SrO2 in Cmcm; TPSS; theoretical E_gap: 3.04 eV
LiLa₂FeO₆ in R-3, rhombohedral, uniaxial [0001] strain of +1.5%; PBEsol (remark: not the ground state; doubtful); hole effective mass m_h* harmonically averaged over directions: 1.361 m_0